Task: estimate the r2SCAN+rVV10 result for P63/mmc Ti2AlC(0001) on Pnma Ca2Sn(100) (remark: this method failed a lab check: work of separation).
Answer: work of separation W_sep 1.69 J/m2

Q: What does r2SCAN+rVV10 give for a NiSi2 (111)/Bi2Ti4O11 (20-1) stack (remark: this method failed a lab check: work of separation)?
A: The work of separation W_sep is 1.02 J/m2.

Q: What does r2SCAN+rVV10 give for Pmc21 AlGaN2(010) [wurtzite (10-10)] on Cmc21 Si2N2O(110)?
A: The work of separation W_sep is 1.63 J/m2, the shortest distance across the interface is 1.76 Å and the interfacial dipole is -0.52 eV.

Task: estimate the r2SCAN+rVV10 result for a ThO2 (111)/trigonal La2O3 (0001) stack, fit 3.
Answer: work of separation W_sep 0.982 J/m2, shortest distance across the interface 2.36 Å and interfacial dipole 0.182 eV

Q: What does r2SCAN+rVV10 give for a CoGa (110)/CaCrO4 (100) stack (remark: this method failed a lab check: work of separation)?
A: The work of separation W_sep is 0.73 J/m2.

Q: What does r2SCAN+rVV10 give for C2/m Ga2O3(100) on P4/nmm ThOTe(001)?
A: The work of separation W_sep is 0.334 J/m2, the shortest distance across the interface is 3.24 Å and the interfacial dipole is 0.307 eV.

Q: What does r2SCAN+rVV10 give for a ThN (100)/NiSi (001) stack?
A: The work of separation W_sep is 2.73 J/m2, the shortest distance across the interface is 1.89 Å and the contact potential difference (CPD) is -2.00 eV.

Task: estimate the r2SCAN+rVV10 result for a HgI2 (001)/Ca4P2O (001) stack, fit 2.
Answer: work of separation W_sep 0.604 J/m2, shortest distance across the interface 2.55 Å and interfacial dipole 1.37 eV

Q: What does r2SCAN+rVV10 give for a Rh (111)/BaO (001) stack (remark: this method failed a lab check: a work of adhesion's change between two substrates)?
A: The work of separation W_sep is 1.10 J/m2, the work of adhesion W_ad (at most 2γ_metal) is 1.10 J/m2 and the θ_c is 126 °.

Task: estimate the r2SCAN+rVV10 result for a MoB2 (01-12)/MgO (100) stack (remark: this method failed a lab check: work of separation).
Answer: work of separation W_sep 1.39 J/m2

Task: estimate the r2SCAN+rVV10 result for Cmc21 Ag2GeS3(100) on R-3m Cs2O(0001).
Answer: work of separation W_sep 0.39 J/m2, shortest distance across the interface 3.47 Å and interfacial dipole 2.76 eV

Q: What does r2SCAN+rVV10 give for a Sb2S3 (100)/BaF2 (111) stack?
A: The work of separation W_sep is 0.24 J/m2, the shortest distance across the interface is 2.59 Å and the interfacial dipole is 0.23 eV.